With r2SCAN meta-GGA, we obtain for CaAs in P-62m a unit-cell volume (12 atoms) of 316.4 Å³ and a volume per atom of 26.37 Å³.
Calculations on trigonal tellurium with vdW-DF2 yield a unit-cell volume (3 atoms) of 118.9 Å³.